Simulation summary

1. TmOCl [#166]: r2SCAN+rVV10 (remark: 4f levels left out) E<sub>hull</sub> 0.0 meV/atom, mass density 6.69 g cm⁻³
2. Hf<sub>2</sub>VIr<sub>3</sub> [#166], (11-23) facet: DFT-r2SCAN WF 4.35 eV
3. W<sub>2</sub>Ru<sub>5</sub>Ni [#38], +2% biaxial strain parallel to (001), zero out-of-plane strain: DFT-r2SCAN mean in-plane stress σ<sub>∥</sub> (positive = tensile) 13.75 GPa
4. C8H7BF4O2Si [P-1]: r2SCAN+rVV10 VB1–VB2 splitting 0.56 eV